Calculated properties

1. AuSb4Te7 (space group No. 164): r²SCAN+rVV10 imaginary dielectric function ε_2 (interband only) at 3 eV 17, imaginary dielectric function ε_2 (interband only) at 5 eV 2.7
2. IrV11 (space group No. 71): r2SCAN imaginary dielectric function ε_2 (interband only) at 0.5 eV 69, imaginary dielectric function ε_2 (interband only) at 0.75 eV 29, imaginary dielectric function ε_2 (interband only) at 1 eV 25, imaginary dielectric function ε_2 (interband only) at 1.25 eV 25, imaginary dielectric function ε_2 (interband only) at 1.5 eV 29, imaginary dielectric function ε_2 (interband only) at 2 eV 26
3. Fe2YbGe2 (space group No. 139): r2SCAN imaginary dielectric function ε_2 (interband only) at 3 eV 10, imaginary dielectric function ε_2 (interband only) at 5 eV 8.3
4. Be2Rh2Li (space group No. 127): r2SCAN imaginary dielectric function ε_2 (interband only) at 3 eV 14, imaginary dielectric function ε_2 (interband only) at 5 eV 5.3
5. InAu2La3 (space group No. 123): r2SCAN imaginary dielectric function ε_2 (interband only) at 3 eV 7.1, imaginary dielectric function ε_2 (interband only) at 5 eV 7.8
6. Be12Cr (space group No. 139): r2SCAN imaginary dielectric function ε_2 (interband only) at 3 eV 17, imaginary dielectric function ε_2 (interband only) at 5 eV 12
7. AuLaSi (space group No. 187): r2SCAN imaginary dielectric function ε_2 (interband only) at 0.5 eV 15, imaginary dielectric function ε_2 (interband only) at 0.75 eV 21, imaginary dielectric function ε_2 (interband only) at 1 eV 40, imaginary dielectric function ε_2 (interband only) at 1.25 eV 34, imaginary dielectric function ε_2 (interband only) at 1.5 eV 19, imaginary dielectric function ε_2 (interband only) at 2 eV 8.8
8. ZnIr4Ti5 (space group No. 123): r2SCAN imaginary dielectric function ε_2 (interband only) at 3 eV 19, imaginary dielectric function ε_2 (interband only) at 5 eV 14
9. Zn2IrSr (space group No. 63): r2SCAN imaginary dielectric function ε_2 (interband only) at 0.5 eV 42, imaginary dielectric function ε_2 (interband only) at 0.75 eV 24, imaginary dielectric function ε_2 (interband only) at 1 eV 20, imaginary dielectric function ε_2 (interband only) at 1.25 eV 22, imaginary dielectric function ε_2 (interband only) at 1.5 eV 22, imaginary dielectric function ε_2 (interband only) at 2 eV 20
10. Pt6FeSc (space group No. 123): r2SCAN imaginary dielectric function ε_2 (interband only) at 0.5 eV 34, imaginary dielectric function ε_2 (interband only) at 0.75 eV 37, imaginary dielectric function ε_2 (interband only) at 1 eV 39, imaginary dielectric function ε_2 (interband only) at 1.25 eV 39, imaginary dielectric function ε_2 (interband only) at 1.5 eV 36, imaginary dielectric function ε_2 (interband only) at 2 eV 36
11. AuGaCl5 (space group C2/c): r²SCAN+rVV10 imaginary dielectric function ε_2 (interband only) at 0.5 eV 0.17, imaginary dielectric function ε_2 (interband only) at 0.75 eV 0.04, imaginary dielectric function ε_2 (interband only) at 1 eV 0.02, imaginary dielectric function ε_2 (interband only) at 1.25 eV 0.02, imaginary dielectric function ε_2 (interband only) at 1.5 eV 0.20, imaginary dielectric function ε_2 (interband only) at 2 eV 0.41
12. TiAlN2 (space group No. 123): r2SCAN imaginary dielectric function ε_2 (interband only) at 3 eV 1.8, imaginary dielectric function ε_2 (interband only) at 5 eV 6.0